Calculated properties

Calculations on SnLi [#123] with DFT-r2SCAN yield a phonon contribution to the resistivity at T = 300 K along the best-conducting axis of 7.14 uOhm cm, a ρ_max/ρ_min over crystal directions of 2.05, a Ziman resistivity ρe-ph at T = 77 K (r²SCAN) of 1.64 uOhm cm, a phonon-limited (1/ρ)(dρ/dT) at T = 300 K from r2SCAN of 0.353 % per K, a Drude relaxation time at 300 K (r2SCAN) of 7.4 fs and an unscreened plasma frequency ωp from the r²SCAN functional of 8.77 eV.
With DFT-r2SCAN, we obtain for β1-ZnNi a phonon contribution to the resistivity at T = 300 K along the best-conducting axis of 2.55 uOhm cm, a ρ_max/ρ_min over crystal directions of 1.95, a Ziman resistivity ρe-ph at T = 77 K (r²SCAN) of 0.59 uOhm cm, a phonon-limited (1/ρ)(dρ/dT) at T = 300 K from r2SCAN of 0.36 % per K, a Drude relaxation time at 300 K (r2SCAN) of 31.0 fs and an unscreened plasma frequency ωp from the r²SCAN functional of 6.47 eV.
Calculations on Ti6Si2B [#189] with DFT-PBEsol yield a phonon contribution to the resistivity at T = 300 K along the best-conducting axis of 13.93 uOhm cm, a ρ_max/ρ_min over crystal directions of 4.86, a resistivity due to phonon scattering at 77 K, calculated with Ziman's formula of 2.59 uOhm cm, a temperature coefficient of the phonon-limited resistivity at 300 K of 0.41 % per K, a τ_Drude(300 K) of 19.6 fs and a PBEsol plasma energy of 2.90 eV.
With DFT-PBEsol, we obtain for ThS [Fm-3m] a phonon contribution to the resistivity at T = 300 K along the best-conducting axis of 6.95 uOhm cm, a ρ_max/ρ_min over crystal directions of 1.00, a resistivity due to phonon scattering at 77 K, calculated with Ziman's formula of 1.29 uOhm cm, a temperature coefficient of the phonon-limited resistivity at 300 K of 0.36 % per K, a τ_Drude(300 K) of 19.4 fs and a PBEsol plasma energy of 6.03 eV.
Calculations on RhSr2H4 [#139] with DFT-PBEsol yield a phonon contribution to the resistivity at T = 300 K along the best-conducting axis of 12.68 uOhm cm, a ρ_max/ρ_min over crystal directions of 2.94, a resistivity due to phonon scattering at 77 K, calculated with Ziman's formula of 2.40 uOhm cm, a temperature coefficient of the phonon-limited resistivity at 300 K of 0.449 % per K, a τ_Drude(300 K) of 26.3 fs and a PBEsol plasma energy of 3.38 eV.
Calculations on Sn2Pt3Li [#191] with DFT-r2SCAN yield a phonon contribution to the resistivity at T = 300 K along the best-conducting axis of 3.94 uOhm cm, a ρ_max/ρ_min over crystal directions of 7.00, a Ziman resistivity ρe-ph at T = 77 K (r²SCAN) of 1.86 uOhm cm, a phonon-limited (1/ρ)(dρ/dT) at T = 300 K from r2SCAN of 0.35 % per K, a Drude relaxation time at 300 K (r2SCAN) of 16.7 fs and an unscreened plasma frequency ωp from the r²SCAN functional of 5.65 eV.
With DFT-PBEsol, we obtain for Al2ZnIrRh2 [#164] a phonon contribution to the resistivity at T = 300 K along the best-conducting axis of 2.65 uOhm cm, a ρ_max/ρ_min over crystal directions of 1.63, a resistivity due to phonon scattering at 77 K, calculated with Ziman's formula of 0.41 uOhm cm, a temperature coefficient of the phonon-limited resistivity at 300 K of 0.38 % per K, a τ_Drude(300 K) of 59.3 fs and a PBEsol plasma energy of 5.20 eV.
With DFT-r2SCAN, we obtain for InY3H4 [#123] a phonon contribution to the resistivity at T = 300 K along the best-conducting axis of 21.03 uOhm cm, a ρ_max/ρ_min over crystal directions of 1.16, a Ziman resistivity ρe-ph at T = 77 K (r²SCAN) of 3.65 uOhm cm, a phonon-limited (1/ρ)(dρ/dT) at T = 300 K from r2SCAN of 0.384 % per K, a Drude relaxation time at 300 K (r2SCAN) of 14.5 fs and an unscreened plasma frequency ωp from the r²SCAN functional of 3.91 eV.
Calculations on Rh2BaB2 [#139] with DFT-PBEsol yield a phonon contribution to the resistivity at T = 300 K along the best-conducting axis of 19.13 uOhm cm, a ρ_max/ρ_min over crystal directions of 1.97, a resistivity due to phonon scattering at 77 K, calculated with Ziman's formula of 2.77 uOhm cm, a temperature coefficient of the phonon-limited resistivity at 300 K of 0.42 % per K, a τ_Drude(300 K) of 21.1 fs and a PBEsol plasma energy of 3.19 eV.
Calculations on SnAuBaLiAs [#129] with DFT-PBEsol yield a phonon contribution to the resistivity at T = 300 K along the best-conducting axis of 24.26 uOhm cm, a ρ_max/ρ_min over crystal directions of 5.57, a resistivity due to phonon scattering at 77 K, calculated with Ziman's formula of 6.83 uOhm cm, a temperature coefficient of the phonon-limited resistivity at 300 K of 0.35 % per K, a τ_Drude(300 K) of 10.3 fs and a PBEsol plasma energy of 3.76 eV.
With DFT-r2SCAN, we obtain for RhScH [#51] a phonon contribution to the resistivity at T = 300 K along the best-conducting axis of 9.07 uOhm cm.
Calculations on ZnCuNi [#99] with DFT-PBEsol yield a phonon contribution to the resistivity at T = 300 K along the best-conducting axis of 3.08 uOhm cm, a ρ_max/ρ_min over crystal directions of 1.57, a resistivity due to phonon scattering at 77 K, calculated with Ziman's formula of 0.60 uOhm cm, a temperature coefficient of the phonon-limited resistivity at 300 K of 0.36 % per K, a τ_Drude(300 K) of 31.2 fs and a PBEsol plasma energy of 6.22 eV.
Calculations on RhFe3 [#225] with DFT-PBEsol yield a phonon contribution to the resistivity at T = 300 K along the best-conducting axis of 7.35 uOhm cm, a mean current spin polarization ⟨P⟩ (e-ph scattering only) of 74 %, a magnitude of the mean phonon-limited current spin polarization of 74 % and a highest spin polarisation of the phonon-limited conductivity along any direction of 74 %.
With DFT-PBEsol, we obtain for Bi2Pd3Te2 [#164] a phonon contribution to the resistivity at T = 300 K along the best-conducting axis of 15.55 uOhm cm, a ρ_max/ρ_min over crystal directions of 1.81, a resistivity due to phonon scattering at 77 K, calculated with Ziman's formula of 3.86 uOhm cm, a temperature coefficient of the phonon-limited resistivity at 300 K of 0.34 % per K, a τ_Drude(300 K) of 9.2 fs and a PBEsol plasma energy of 5.39 eV.
With DFT-PBEsol, we obtain for NiAs-type titanium monoantimonide a phonon contribution to the resistivity at T = 300 K along the best-conducting axis of 25.16 uOhm cm, a ρ_max/ρ_min over crystal directions of 3.80, a resistivity due to phonon scattering at 77 K, calculated with Ziman's formula of 8.33 uOhm cm, a temperature coefficient of the phonon-limited resistivity at 300 K of 0.36 % per K, a τ_Drude(300 K) of 12.5 fs and a PBEsol plasma energy of 2.81 eV.
With DFT-PBEsol, we obtain for BePd2 [#139] a phonon contribution to the resistivity at T = 300 K along the best-conducting axis of 3.03 uOhm cm, a ρ_max/ρ_min over crystal directions of 1.75, a resistivity due to phonon scattering at 77 K, calculated with Ziman's formula of 0.48 uOhm cm, a temperature coefficient of the phonon-limited resistivity at 300 K of 0.39 % per K, a τ_Drude(300 K) of 28.1 fs and a PBEsol plasma energy of 7.02 eV.
Calculations on CaPdSn2 [Cmcm] with DFT-r2SCAN yield a phonon contribution to the resistivity at T = 300 K along the best-conducting axis of 17.57 uOhm cm, a ρ_max/ρ_min over crystal directions of 1.25, a Ziman resistivity ρe-ph at T = 77 K (r²SCAN) of 4.09 uOhm cm, a phonon-limited (1/ρ)(dρ/dT) at T = 300 K from r2SCAN of 0.345 % per K, a Drude relaxation time at 300 K (r2SCAN) of 10.8 fs and an unscreened plasma frequency ωp from the r²SCAN functional of 4.77 eV.
With DFT-PBEsol, we obtain for PbInNi3S2 [#166] a phonon contribution to the resistivity at T = 300 K along the best-conducting axis of 64.64 uOhm cm, a ρ_max/ρ_min over crystal directions of 1.37, a resistivity due to phonon scattering at 77 K, calculated with Ziman's formula of 12.63 uOhm cm, a temperature coefficient of the phonon-limited resistivity at 300 K of 0.36 % per K, a τ_Drude(300 K) of 7.0 fs and a PBEsol plasma energy of 3.13 eV.
Calculations on AgPd3Sc [#65] with DFT-PBEsol yield a phonon contribution to the resistivity at T = 300 K along the best-conducting axis of 6.50 uOhm cm, a ρ_max/ρ_min over crystal directions of 1.59, a resistivity due to phonon scattering at 77 K, calculated with Ziman's formula of 1.17 uOhm cm, a temperature coefficient of the phonon-limited resistivity at 300 K of 0.361 % per K, a τ_Drude(300 K) of 37.5 fs and a PBEsol plasma energy of 4.17 eV.
With DFT-PBEsol, we obtain for LiNi4Sn5 [P-6m2] a phonon contribution to the resistivity at T = 300 K along the best-conducting axis of 7.27 uOhm cm, a ρ_max/ρ_min over crystal directions of 13.50, a resistivity due to phonon scattering at 77 K, calculated with Ziman's formula of 1.90 uOhm cm, a temperature coefficient of the phonon-limited resistivity at 300 K of 0.355 % per K, a τ_Drude(300 K) of 15.6 fs and a PBEsol plasma energy of 5.46 eV.
With DFT-PBEsol, we obtain for Rh2BaGe2 [#139] a phonon contribution to the resistivity at T = 300 K along the best-conducting axis of 12.09 uOhm cm, a ρ_max/ρ_min over crystal directions of 2.37, a resistivity due to phonon scattering at 77 K, calculated with Ziman's formula of 3.56 uOhm cm, a temperature coefficient of the phonon-limited resistivity at 300 K of 0.35 % per K, a τ_Drude(300 K) of 22.7 fs and a PBEsol plasma energy of 3.31 eV.
With DFT-PBEsol, we obtain for Al4AgLaGe2 [#166] a phonon contribution to the resistivity at T = 300 K along the best-conducting axis of 14.32 uOhm cm, a ρ_max/ρ_min over crystal directions of 4.47, a resistivity due to phonon scattering at 77 K, calculated with Ziman's formula of 2.82 uOhm cm, a temperature coefficient of the phonon-limited resistivity at 300 K of 0.37 % per K, a τ_Drude(300 K) of 18.3 fs and a PBEsol plasma energy of 3.72 eV.
With DFT-PBEsol, we obtain for CdPd2Ca2 [#71] a phonon contribution to the resistivity at T = 300 K along the best-conducting axis of 5.57 uOhm cm, a ρ_max/ρ_min over crystal directions of 1.73, a resistivity due to phonon scattering at 77 K, calculated with Ziman's formula of 1.47 uOhm cm, a temperature coefficient of the phonon-limited resistivity at 300 K of 0.35 % per K, a τ_Drude(300 K) of 24.4 fs and a PBEsol plasma energy of 5.11 eV.
Calculations on LaCoC2 [Amm2] with DFT-PBEsol yield a phonon contribution to the resistivity at T = 300 K along the best-conducting axis of 65.51 uOhm cm, a ρ_max/ρ_min over crystal directions of 1.59, a resistivity due to phonon scattering at 77 K, calculated with Ziman's formula of 8.59 uOhm cm, a temperature coefficient of the phonon-limited resistivity at 300 K of 0.41 % per K, a τ_Drude(300 K) of 18.8 fs and a PBEsol plasma energy of 1.86 eV.